| compound | symmetry | functional | wire-grid extinction ratio at 248 nm [dB] | wire-grid transmittance at 248 nm [%] |
|---|---|---|---|---|
| Fe₇Co | Im-3m, cubic | Meep, on r²SCAN | 22.1 | 52 |
| SnV₆O₁₂ | R-3, rhombohedral | Meep, on r²SCAN | 23.7 | 47 |
| orthorhombic CrVO₄ | Cmcm, orthorhombic | Meep, on r²SCAN+U with the gap of HSE06 | 12.5 | 64 |